formula & symmetry & functional & result \\
\hline
PtSbTe & P213, No. 198 & r2SCAN & unit cell volume 287.9 Å³; number of atoms in the cell 12 \\
caesium chromate & Pnma, No. 62 & PET-OMATPES (a learned potential that was trained on r²SCAN), at its own relaxed structure and not DFT's & unit cell volume 595.6 Å³; number of formula units Z 4; volume per atom 21.27 Å³ \\
SSc2Si & R-3m, No. 166 & r2SCAN & unit cell volume (hexagonal axes) 230.4 Å³; number of atoms in the cell 12 \\
CoMo2NiSi8 & P2/m, No. 10 & PBE & unit cell volume (Z = 1) 173.2 Å³ \\
AlCa2Mg3 & R-3m, No. 166 & r2SCAN & unit cell volume (hexagonal axes, Z = 3) 471.4 Å³; volume per atom 26.19 Å³ \\
Ca3IrO6 & Fm-3m, No. 225 & r2SCAN & unit cell volume (Z = 4) 540.9 Å³ \\
Cu2O3Zn2 & Pc, No. 7 & r2SCAN & unit cell volume 843.5 Å³; number of formula units Z 10 \\
BrCl & Cmcm & r²SCAN+rVV10 & unit cell volume 224.9 Å³; number of atoms in the cell 8 \\
BaNiSn & Pnma & r2SCAN & unit cell volume 340.3 Å³; number of formula units Z 4 \\
Nb2O5Sn & P21/c, No. 14 & r²SCAN+rVV10 & unit cell volume (64 atoms) 880.6 Å³ \\
CrNiTe4 & P2/m, No. 10 & r²SCAN+rVV10 & unit cell volume 147.8 Å³; number of formula units Z 1; volume per atom 24.64 Å³ \\
AgBiOTe & P4/nmm, No. 129 & HSE06 & unit cell volume 168.6 Å³; number of formula units Z 2 \\